Q: What does r²SCAN give for Au4Cu2Pd3In3 [P3m1]?
A: The unit cell volume is 231.1 Å³, the number of formula units Z is 1 and the volume per atom is 19.26 Å³.

Q: What does BLYP give for KIBr [C2/m] (remark: doubtful)?
A: The unit cell volume is 625.7 Å³ and the number of atoms in the cell is 12.

Task: estimate the GGA-PBEsol result for ZrHfN2 [P4/mmm].
Answer: unit cell volume 46.25 Å³, number of formula units Z 1 and volume per atom 11.56 Å³

Q: What does GGA-PBE give for paraelectric LiNbO3 [R-3c]?
A: The unit cell volume (hexagonal axes) is 325.9 Å³ and the number of formula units Z is 6.

Task: estimate the r²SCAN result for MgIr2O6 [Cmmm].
Answer: unit cell volume 386.3 Å³ and number of atoms in the cell 36

Q: What does GGA-PBE give for V3C2F [P-4m2]?
A: The unit cell volume is 62.35 Å³, the number of atoms in the cell is 6 and the volume per atom is 10.39 Å³.

Task: estimate the GGA-PBEsol result for USb2 [P4/nmm].
Answer: unit cell volume (Z = 2) 154.0 Å³

Task: estimate the GGA-PBEsol result for NiAgRu6 [P2/m].
Answer: unit cell volume (8 atoms) 107.6 Å³